Calculated properties

intermetallic ScAuIn (P-62m) | r2SCAN | K<sub>0</sub> 104 GPa
C10H12N2O8S2 (P-1) | r2SCAN+rVV10 | conduction-band effective mass 6.40 m₀
europium magnesium fluoride EuMgF<sub>4</sub> (Cmcm) | r2SCAN | average volume of europium atoms by Bader partitioning 19.3 Å³ | average volume of magnesium atoms by Bader partitioning 4.3 Å³ | average volume of fluorine atoms by Bader partitioning 14.2 Å³
BaFGaO<sub>4</sub>Sr<sub>2</sub> (I4/mcm) | HSE06 | electronic part of the relative permittivity (ε<sub>el</sub>) 3.30 | refractive index 1.82 | birefringence δ 0.002 | below-gap reflectance 0.084 | electronic polarisability 14.1 Å³ per formula unit
Y3CO2 (Immm) | r2SCAN (remark: metallic, and in good metals electrons carry most of the heat) | bulk modulus divided by modulus of rigidity 1.40 | v<sub>l</sub> 7.03 km s⁻¹ | transverse sound velocity 4.25 km s⁻¹ | mean sound speed 4.70 km s⁻¹ | T<sub>D</sub> 570 K | theoretical minimum κ<sub>L</sub> 1.4 W m-1 K-1
intermetallic Ca<sub>3</sub>Y<sub>3</sub>Sn<sub>4</sub> (Amm2) | r2SCAN | ω<sub>p</sub> 1.52 eV | root-mean-square Fermi velocity 2.28 ×10⁵ m/s | ρ<sub>0</sub> × λ 51.0 ×10⁻¹⁶ Ω m² | ω<sub>p</sub>,min 1.35 eV | maximum plasma frequency 1.68 eV | product of resistivity and electron mean free path along the most favourable axis 42.0 ×10⁻¹⁶ Ω m²
AsCaMn<sub>2</sub>O<sub>4</sub> (C2) | r2SCAN+U | mean atomic volume 13.5 Å³ per atom
OP<sub>3</sub>Sr<sub>3</sub>Ta (Pnma), temperature: 300 K | r2SCAN+rVV10 | lattice thermal conductivity (k<sub>L</sub>) 4.2 W m-1 K-1 | κ<sub>lat</sub> without phonon-isotope scattering 4.3 W m-1 K-1 | lattice thermal conductivity at a grain size of 100 nm 2.3 W m-1 K-1 | lattice thermal diffusivity 3.0 mm²/s | constant-volume heat capacity 1.42 MJ/(m³ K) | anharmonic phonon line width in % of frequency (heat-capacity-weighted average) 1.7
Ag2ZnSiTe4 (I-4) | r2SCAN+rVV10 and r2SCAN | wavenumber of the most intense Raman band 151 cm-1 | integrated intensity of the strongest Raman line as a percentage of the total 46 | differential Raman cross section per unit volume of the strongest line 9400 ×10⁻⁹ per cm per sr | Raman scattering efficiency integrated over the whole spectrum 21000 ×10⁻⁹ per cm per sr | mean ε<sub>∞</sub> 9.25
F<sub>2</sub>MgSSr (P4mm) | r2SCAN | principal component of the electric field gradient at the strontium site 6.57 ×10²¹ V/m² | asymmetry parameter of the electric field gradient at Sr 0.00 | Sr quadrupolar coupling constant C<sub>Q</sub> (absolute value) 48.5 MHz | highest-frequency Sr NQR line 8.08 MHz | principal component of the electric field gradient at the magnesium site 0.123 ×10²¹ V/m² | asymmetry parameter of the electric field gradient at Mg 0.00
intermetallic Ca<sub>4</sub>Ni<sub>3</sub>Cu (Pmm2) | r2SCAN | K<sub>0</sub> 45 GPa
Mo(110)/bixbyite-structured Sc<sub>2</sub>O<sub>3</sub>(110) interface | r2SCAN+rVV10 (remark: this method failed a lab check: a work of adhesion's change between two substrates) | reversible work per unit area to separate the interface into two free surfaces 1.64 J m⁻² | min(W<sub>sep</sub>, 2γ_metal) 1.64 J m⁻² | contact angle (CA) 121 deg
CSbZr<sub>2</sub> (P6<sub>3</sub>/mmc) | r2SCAN | interband contribution to ε<sub>2</sub> at 3 eV 11 | interband contribution to ε<sub>2</sub> at 5 eV 11
As<sub>4</sub>CoH<sub>10</sub>O<sub>16</sub> (P-1) | r2SCAN+U+rVV10 | avg. Bader charge (Co) 1.50 e | avg. Bader charge (H) 0.66 e | avg. Bader charge (As) 2.85 e | avg. Bader charge (O) -1.22 e
Ca2GeO4 (Pnma) | HSE06 | computed minimum direct band gap 5.54 eV
NASICON-type O<sub>24</sub>P<sub>6</sub>SrZr<sub>4</sub>, strontium on the zirconium site, on the 6c site with fractional coordinates (0, 0, 0.15) | r2SCAN with HSE06 band edges (remark: further charges may be stable) | PL FWHM (300 K, electron capture, initial charge -1) 0.88 eV
Bi13O20 (P23) | HSE06 | computed band gap 1.76 eV
scandium cadmium bismuth oxide ScCd<sub>2</sub>BiO<sub>6</sub> (R3), in the unit cell of ScZn<sub>2</sub>BiO<sub>6</sub> | PBEsol | lowest zone-center optical phonon frequency (negative if imaginary) 95.91 cm-1 | average ε<sub>∞</sub> 5.306 | long-wavelength refractive index n<sub>∞</sub> averaged over polarisation directions 2.304 | signed birefringence (n<sub>ε</sub> − n<sub>ω</sub>) -0.038
calcium arsenide CaAs (P-62m), temperature: 300 K | r2SCAN+rVV10 | lattice thermal conductivity along the a axis within a single 100 nm grain 3.5 W m-1 K-1 | phonon thermal conductivity in the b direction inside one 100 nm grain 3.5 W m-1 K-1 | lattice thermal conductivity along the c axis within a single 100 nm grain 3.4 W m-1 K-1
CsH<sub>4</sub>N<sub>2</sub>Rb (Pm), +3% biaxial (001) strain at constant perpendicular cell length | r2SCAN | nearest-neighbor distance averaged over all atoms 1.524 angstrom | shortest H–X distance (X in the first shell) 1.025 angstrom | maximum first-shell H–neighbour separation r<sub>max</sub> 1.025 angstrom
chalcopyrite magnesium silicon arsenide (I-42d) | r2SCAN | elastic compliance sum S<sub>11</sub> + S<sub>12</sub> at 0 K 13.4 1/TPa | elastic compliance S<sub>13</sub> at 0 K -9.41 1/TPa | elastic compliance S<sub>33</sub> at 0 K 26.5 1/TPa
intermetallic Ca<sub>2</sub>Pd<sub>3</sub>Cu (R-3m), (20-25) surface | r2SCAN+rVV10 | surface energy 1.36 J m⁻²
sodium samarium sulfide NaSmS<sub>2</sub> (R-3m), temperature: 600 K | r2SCAN | lattice thermal conductivity (k<sub>L</sub>) 1.7 W m-1 K-1 | κ<sub>lat</sub> without phonon-isotope scattering 1.7 W m-1 K-1 | lattice thermal conductivity at a grain size of 100 nm 1.4 W m-1 K-1 | lattice thermal diffusivity 1.0 mm²/s | constant-volume heat capacity 1.72 MJ/(m³ K) | anharmonic phonon line width in % of frequency (heat-capacity-weighted average) 6.1
fcc Ag(100)/cubic BaO(100) | r2SCAN+rVV10 with HSE06 band edges (remark: this method failed a lab check: a barrier's change between two metals on one substrate) | φ<sub>Bn</sub> 1.45 eV | φ<sub>Bp</sub> 1.77 eV
C<sub>8</sub>H<sub>12</sub>CdN<sub>6</sub>S<sub>4</sub> (P2<sub>1</sub>/c) | r2SCAN+rVV10 | electron effective mass m<sub>e</sub>* at 2° from a 1.6 m₀ | conduction-band effective mass at 2° from the normal to the (001) plane 22 m₀ | m<sub>e</sub>*[010] 32 m₀
melt-quenched amorphous Na<sub>22.22</sub>O<sub>55.56</sub>Si<sub>22.22</sub>, substitutional vanadium on the silicon site, avg. over sites | HSE06 (remark: this method failed its lab check; a learned potential made the glass; HSE06 spreads holes too much in silica) | (+/0) charge transition level above the VBM 1.58 eV | (+/0) charge transition level below the CBM 3.64 eV | (0/-) charge transition level above the VBM 3.62 eV | (0/-) charge transition level below the CBM 1.59 eV
CmPd<sub>3</sub> (Pm-3m), uniaxial strain ε = +1.5% along [110] | HSE06 | density of states N(E) averaged over approximately E<sub>F</sub> ± 0.4 eV 0.230 states/eV per atom | largest local magnetic moment (spin contribution) 6.801 μB
intermetallic RhNi<sub>3</sub>Al<sub>4</sub> (P4/mmm), (110) surface, film thickness 8.2 Å | PET-OMat-S (machine-learned potential) | surface energy 1.57 J m⁻²
As<sub>10</sub>HgSi<sub>5</sub>Zn<sub>4</sub> (C2) | r2SCANh | static dielectric constant 12.8
calcium manganese oxide CaMn<sub>4</sub>O<sub>8</sub> (R-3m) | r2SCAN+U | Mn–O nearest-neighbor distance 1.91 angstrom | Ca–O nearest-neighbor distance 2.36 angstrom
Y3AlPo6 (Cmc21) | HSEsol | ΔH<sub>f</sub> -1.06 eV/atom
nickel ruthenium germanide Ni<sub>3</sub>RuGe<sub>2</sub> (Pmc2<sub>1</sub>) | r2SCAN | L* (CIELAB colour) 77 | a* coordinate in CIELAB color space 1 | CIELAB b* 3 | chroma C* 3